crystal  symmetry  case  method  remark  formation energy with Fermi level in mid gap [eV]
Al₂SbAs  P4̄m2  samarium incorporated on the aluminum sublattice, in the growth regime where the defect forms most readily  r²SCAN+rVV10 with HSE06 band edges  -  2.26
Na<sub>2</sub>Ca<sub>3</sub>B<sub>5</sub>O<sub>8</sub>(SO<sub>4</sub>)<sub>2</sub>(OH)<sub>2</sub>Cl  C2/c  substitutional lanthanum on the calcium site (La<sub>Ca</sub>), 8f position, fractional coordinates 0.09, 0.26, 0.6, synthesis conditions most favouring the defect  r²SCAN with HSE06 band edges  -  1.22
Sc<sub>2</sub>Se<sub>2</sub>S  C2/m  substitutional promethium on the scandium site (Pm<sub>Sc</sub>), Wyckoff 2d, x = 0, y = 0.5, z = 0.5, most favourable chemical potentials for this defect  r²SCAN with HSE06 band edges  -  0.33
CsPrS<sub>2</sub>  R-3m  substitutional barium on the cesium site (Ba<sub>Cs</sub>), in the growth limit that most favours this defect  r²SCAN+rVV10 with HSE06 band edges  further charges may be stable  -0.55
ordered MgTe<sub>0.5</sub>Se<sub>0.5</sub>  I-42d  hydrogen in an interstitial position (H<sub>i</sub>), in the growth limit that most favours this defect  r²SCAN+rVV10 with HSE06 band edges  -  1.97
C<sub>8</sub>H<sub>7</sub>KO<sub>2</sub>S  P2<sub>1</sub>/c  sulfur vacancy defect (v<sub>S</sub>), μ<sub>i</sub> fixed by the host's decomposition phases  r²SCAN+rVV10 with HSE06 band edges  -  2.56
Ag<sub>2</sub>CdSiSe<sub>2</sub>S<sub>2</sub>  C2  hydrogen in an interstitial position (H<sub>i</sub>), in the growth limit that most favours this defect  r²SCAN with HSE06 band edges  -  1.39
beta-Si<sub>3</sub>N<sub>4</sub>  -  arsenic in an interstitial position (As<sub>i</sub>), in the growth limit that most favours this defect  r²SCAN with HSE06 band edges  further charges may be stable  6.32
zircon-type CeSiO<sub>4</sub>  -  oxygen self-interstitial (O<sub>i</sub>), in the growth limit that most favours this defect  r²SCAN with HSE06 band edges  -  2.81
Hg3ZnS4  P-43m  Li on Hg's site, in the growth that favours it most  r²SCAN+rVV10 with HSE06 band edges  further charges may be stable  0.31
LaVO<sub>4</sub>  P2<sub>1</sub>/c  vanadium vacancy defect (Va<sub>V</sub>), in the growth limit that most favours this defect  r²SCAN with HSE06 band edges  -  4.58
Rb2PtCl6  Fm-3m  Rb vacancy, in the growth that favours it most  r²SCAN+rVV10 with HSE06 band edges  further charges may be stable  2.21